We ran r²SCAN on trigonal IrTlRbF$_6$ (space group P-31c) and found that its rubidium 4p occupation number per atom is 6.0, its normalized first moment of the occupied Rb 4p projected density of states about the VBM is -9.44 eV, its thallium 6s occupation number per atom is 1.9, its normalized first moment of the occupied Tl 6s projected density of states about the VBM is -3.49 eV, its thallium 6p occupation number per atom is 0.4 and its normalized first moment of the occupied Tl 6p projected density of states about the VBM is -4.74 eV.

When monoclinic Ga$_4$Zn$_7$Sc$_3$ (space group C2/m) is calculated with r²SCAN, the scandium 3d occupation number per atom is 2.1, the normalized first moment of the occupied Sc 3d projected density of states about E$_F$ is -1.93 eV, the zinc 3d occupation number per atom is 9.9, the normalized first moment of the occupied Zn 3d projected density of states about E$_F$ is -7.84 eV, the gallium 4s occupation number per atom is 1.4 and the normalized first moment of the occupied Ga 4s projected density of states about E$_F$ is -7.02 eV.

We ran r2SCAN+U on CaTiF5 (space group C2/c) and found that its titanium 3d occupation number per atom is 1.9, its normalized first moment of the occupied Ti 3d projected density of states about the VBM is -3.51 eV, its fluorine 2p occupation number per atom is 5.7 and its normalized first moment of the occupied F 2p projected density of states about the VBM is -5.54 eV.

When tetragonal ZnNi$_4$Ca$_2$P$_3$ (space group P-4m2) is calculated with r²SCAN, the nickel 3d occupation number per atom is 9.0, the normalized first moment of the occupied Ni 3d projected density of states about E$_F$ is -2.21 eV, the zinc 3d occupation number per atom is 10, the normalized first moment of the occupied Zn 3d projected density of states about E$_F$ is -7.79 eV, the phosphorus 3p occupation number per atom is 4.2 and the normalized first moment of the occupied P 3p projected density of states about E$_F$ is -4.33 eV.

When Mg8RhAg2 (space group Immm) is calculated with r²SCAN, the rhodium 4d occupation number per atom is 9.0, the normalized first moment of the occupied Rh 4d projected density of states about E$_F$ is -2.04 eV, the silver 4d occupation number per atom is 9.9 and the normalized first moment of the occupied Ag 4d projected density of states about E$_F$ is -5.53 eV.

When rhombohedral Cu$_6$PtPdBa$_2$ (space group R-3m) is calculated with r²SCAN, the copper 3d occupation number per atom is 9.8 and the normalized first moment of the occupied Cu 3d projected density of states about E$_F$ is -2.46 eV.

We ran r2SCAN+rVV10 on triclinic C$_{15}$H$_8$Cl$_2$Fe$_2$O$_7$ (space group P-1) and found that its oxygen 2p occupation number per atom is 4.4, its normalized first moment of the occupied O 2p projected density of states about the VBM is -5.76 eV, its chlorine 3p occupation number per atom is 5.0 and its normalized first moment of the occupied Cl 3p projected density of states about the VBM is -3.31 eV.

We ran r²SCAN on monoclinic SnHg$_3$Se$_2$F$_6$ (space group C2/m) and found that its selenium 4p occupation number per atom is 4.6, its normalized first moment of the occupied Se 4p projected density of states about the VBM is -1.26 eV, its fluorine 2p occupation number per atom is 5.7 and its normalized first moment of the occupied F 2p projected density of states about the VBM is -2.48 eV.